{"compound": "Pu2C3-type yttrium sesquicarbide", "method": "r²SCAN", "total spin moment [μB per formula unit]": 0.00}
{"compound": "Bi2PtO6", "space_group": "P21/c", "method": "r²SCAN+rVV10", "magnetic moment [μB/formula unit]": 0.00}
{"compound": "LiCo3C", "space_group": "Pm-3m", "method": "GGA-PBEsol", "magnetic moment per formula unit [μB]": 2.00}
{"compound": "Mn8Be3B6", "space_group": "Cmmm", "method": "r²SCAN", "magnetic moment per formula unit [μB]": 19.02}
{"compound": "WMoH2Br4", "space_group": "C2/m", "method": "r²SCAN+U", "net moment [μB/formula unit]": 0.00}
{"compound": "V2MoTe6", "space_group": "P-6m2", "method": "rev-vdW-DF2", "remark": "another spin order may be lower", "net magnetic moment [μB/formula unit]": 1.74}
{"compound": "Fe8Co4GaGe3", "space_group": "P-43m", "method": "HISS", "remark": "another spin order may be lower", "magnetic moment [μB/formula unit]": 30.58}
{"compound": "Ag2HgSI2", "space_group": "Cmc21", "method": "GGA-PBE", "total magnetic moment per formula unit [μB]": 0.00}
{"compound": "Mg3Pd2Hg", "space_group": "P4/mmm", "method": "r²SCAN", "total magnetic moment [μB/formula unit]": 0.00}
{"compound": "Cs7Np3O6Cl12", "space_group": "I-43d", "method": "r²SCAN+rVV10", "net moment [μB/formula unit]": 4.00}
{"compound": "TbTaO4 (terbium tantalate)", "space_group": "P2/c", "method": "r²SCAN", "remark": "4f moments left out", "net moment per formula unit [μB]": 0.00}
{"compound": "Na2V2OSe2", "space_group": "I4/mmm", "method": "r²SCAN+rVV10", "magnetic moment per formula unit [μB]": 0.00}
{"compound": "PdAg2Au2", "space_group": "C2/m", "method": "r²SCAN", "magnetic moment [μB per formula unit]": 0.00}
{"compound": "GdNb2Mo2H5", "space_group": "I4/mmm", "method": "r²SCAN", "magnetic moment [μB/formula unit]": 7.3}
{"compound": "Li2PaCoH8", "space_group": "P2/m", "method": "r²SCAN", "total magnetization [μB per formula unit]": 1.98}
{"compound": "RbLiNbF6", "space_group": "P-31c", "method": "r²SCAN", "total spin moment [μB/formula unit]": 1.00}
{"compound": "Ba3LaZr2Ti2N8", "space_group": "C2/m", "method": "r²SCAN+rVV10", "net magnetic moment [μB/formula unit]": 0.00}
{"compound": "CoAl3O6", "space_group": "R3", "method": "r²SCAN+U", "total magnetization [μB per formula unit]": 0.00}
{"compound": "RhCo", "space_group": "P-6m2", "method": "vdW-DF", "net moment [μB/formula unit]": 2.57}
{"compound": "NiTeO3F", "space_group": "P21/c", "method": "r²SCAN", "magnetic moment [μB per formula unit]": 0.00}
{"compound": "L12 Ni3Pd", "space_group": "Pm-3m", "method": "GGA-PBEsol", "net moment per formula unit [μB]": 2.40}
{"compound": "Li5CuO4", "space_group": "C2/m", "method": "r²SCANh", "total magnetization [μB per formula unit]": 0.00}
{"compound": "Mn2Ni12AlCd", "space_group": "I4/mmm", "method": "MGGAC", "remark": "another spin order may be lower", "total magnetic moment [μB per formula unit]": 13.59}
{"compound": "SrEuTi2O6", "space_group": "Fm-3m", "method": "GGA-PBEsol", "remark": "another spin order may be lower", "total magnetic moment per formula unit [μB]": 6.82}
{"compound": "Mn2Rh3As", "space_group": "Immm", "method": "r²SCAN", "magnetic moment per formula unit [μB]": 0.00}
{"compound": "Y(OH)Se", "space_group": "P63mc", "method": "r²SCAN+rVV10", "net moment per formula unit [μB]": 0.00}
{"compound": "RhVO4 (rhodium vanadate)", "space_group": "P-421m", "method": "r²SCAN+rVV10", "total magnetic moment [μB per formula unit]": 0.00}
{"compound": "CaPd2Si2", "space_group": "I4/mmm", "method": "r²SCAN", "magnetic moment per formula unit [μB]": 0.00}
{"compound": "Cr2As2O7", "space_group": "C2/m", "method": "r²SCAN", "total magnetic moment [μB per formula unit]": 0.00}
{"compound": "Sc4Te3S2", "space_group": "C2/m", "method": "r²SCAN", "magnetic moment [μB/formula unit]": 0.00}
{"compound": "Ge11Si13As2S52", "space_group": "P1", "method": "r²SCANh", "net magnetic moment [μB per formula unit]": 0.00}
{"compound": "La2Pt2I", "space_group": "P-6m2", "method": "r²SCANh", "total spin moment [μB per formula unit]": 1.33}